Simulation summary

Crystal & Space group & Theory & Result \\
\hline
ordered BaCuCrTe$_{0.5}$S$_{2.5}$ & Pm & GW (G0W0 from r2SCAN) & calculated band gap 1.13 eV \\
Cl6 Cu1 Mn1 & C2/m & r2SCAN+U+rVV10 & energy above hull 68 meV/atom; density 2.97 g/cm³ \\